DFT results

Lu3Y5O12 in P1 by r2SCAN -> bulk/shear modulus ratio 2.24, longitudinal speed of sound 6.10 km/s, S-wave velocity VS 3.23 km/s, average sound velocity 3.61 km/s, TD 440 K, minimal lattice thermal conductivity (k_min) 1.2 W/m·K
monoclinic CoTiI₆ in C2/m by r2SCAN+U+rVV10 -> electron effective mass perpendicular to the ab plane 2.2 m_e, effective electron mass in the a direction 15 m_e, electron effective mass along the b axis 15 m_e
tetragonal MnTlSn in I4mm by PBEsol -> lowest q = 0 optical phonon frequency ν_opt (minus sign if imaginary) 46.72 1/cm
Po2Se3S in C2/m by r2SCAN+rVV10 -> distance to the convex hull 0.0 meV/atom, cohesive energy 2.79 eV per atom, ρ_calc 6.54 g cm⁻³, formation enthalpy with spin-orbit coupling 0.006 eV per atom
tetragonal CuBeO₂ in P4₂/mmc, temperature: 300, mass of: Be, mass: 27.0 by Boltzmann equation in r2SCAN+U, with Be's mass set to 27 (remark: without scattering by spins) -> average lattice thermal conductivity at 300 K (BTE, r2SCAN+U) with the atomic mass of one element changed 59.11 W/m·K, phonon thermal conductivity κph in the best heat-conducting direction at 300 K with the mass of one atomic species altered (Boltzmann transport, r2SCAN with a Hubbard U correction) 69.01 W/m·K, lattice thermal conductivity along the least conductive direction at 300 K (BTE, r2SCAN+U, atomic mass of one element modified) 39.32 W/m·K, r²SCAN+U Boltzmann-transport phonon thermal conductivity anisotropy factor (maximum/minimum) at 300 K with one element's atomic mass altered 1.76, average κL without isotope scattering at 300 K (r2SCAN+U BTE, one element's mass changed) 61.38 W/m·K, lattice thermal conductivity along the a axis at 300 K from the Boltzmann transport equation using r²SCAN+U, with the mass of one element altered 69.01 W/m·K
tetragonal BaIrZn₂Ga in P4/mmm by r2SCAN -> mean Bader atomic volume of barium 27.7 Å^3, mean Bader atomic volume of iridium 26.5 Å^3, mean Bader atomic volume of zinc 19.8 Å^3, mean Bader atomic volume of gallium 21.1 Å^3
orthorhombic K₂ZrAs₂ in Ibam by HSE06 -> calculated energy gap 1.2 eV
trigonal ZnGeSe₂ in P3m1, p-type carriers by HSE06 + SOC -> thermopower at 600 K for a doping level of 1e+18 cm⁻³ 616 μV K⁻¹, thermopower at 600 K for a doping level of 1e+19 cm⁻³ 419 μV K⁻¹, thermopower at 600 K for a doping level of 1e+20 cm⁻³ 229 μV K⁻¹, thermopower at 600 K for a doping level of 1e+21 cm⁻³ 83 μV K⁻¹
rhombohedral ZrNb₃(PO₄)₆ in R3 by r2SCAN -> occupation n_2p per O atom 4.9, oxygen 2p band centre (filled states only, valence band top at zero) -6.24 eV
orthorhombic RbLuMgS₃ in Cmcm by r2SCAN+rVV10 -> shortest Mg–S distance 2.38 Å, shortest Lu–S distance 2.71 Å, shortest Rb–S distance 3.34 Å
Hf4MnFe3 in P4/mmm by r2SCAN (remark: metallic, and in good metals electrons carry most of the heat) -> bulk/shear modulus ratio 1.69, longitudinal speed of sound 4.26 km/s, S-wave velocity VS 2.45 km/s, average sound velocity 2.72 km/s, TD 322 K, minimal lattice thermal conductivity (k_min) 0.81 W/m·K
monoclinic MnCrS₄ in C2/m by r2SCAN+rVV10 -> reflection dip wavelength λ_dip 540 nm, reflectivity at the dip 34 %